{"compound": "B1 yttrium mononitride", "system": "-1.5% (111) biaxial strain, out-of-plane dimension fixed", "method": "GGA-PBEsol", "energy relative to the unstrained cell [meV/atom]": 9.214, "mean in-plane stress, positive in tension [GPa]": -6.802}
{"compound": "sodium niobium oxide", "space_group": "P4mm", "system": "[001]–[110] shear strain: +1.8%", "method": "DFT-LDA", "energy relative to the unstrained cell [meV/atom]": 0.465, "shear stress [GPa]": 0.806}